Computed values

1. lithium ditungstate (Li<sub>2</sub>W<sub>2</sub>O<sub>7</sub>) (space group P-1): HSE06 hybrid DFT HSE06 bulk modulus 63.5 GPa, shear modulus calculated with the HSE06 hybrid functional 31 GPa, Young's modulus calculated with HSE06 81 GPa